First-principles data

KGaBiH [P3m1] by r2SCAN50 (remark: doubtful) -> theoretical smallest direct gap 2.554 eV